DFT results

formula & symmetry & system & functional & κ_l,avg (300 K, BTE, r2SCAN, mass of one element modified) [W/(m K)] & largest principal value of the r2SCAN BTE lattice thermal conductivity tensor at 300 K with the mass of one element artificially altered [W/(m K)] & r2SCAN BTE phonon thermal conductivity κ_ph in the direction of poorest heat conduction at 300 K, with one element assigned a different mass [W/(m K)] & ratio of κ_ph along the most conductive direction to that along the least conductive at 300 K with one element assigned a different mass (Boltzmann transport, r²SCAN meta-GGA) & κ_lat (avg., isotopically pure, 300 K, r2SCAN-BTE, mass of one element modified) [W/(m K)] & mean phonon Γ/ω at 300 K (r2SCAN BTE, atomic mass of one species altered) [%] \\
\hline
ReIrSi3 & Pbcn & temperature: 300, mass of: Ir, mass: 102.9 & Boltzmann equation in r2SCAN, with Ir's mass set to 102.9 & 6.37 & 7.59 & 5.49 & 1.38 & 6.42 & 1.50 \\
CuAlTe2 & I-42d & temperature: 300, mass of: Al, mass: 69.7 & Boltzmann equation in r2SCAN, with Al's mass set to 69.7 & 11.00 & 11.10 & 10.95 & 1.01 & 11.18 & 1.03 \\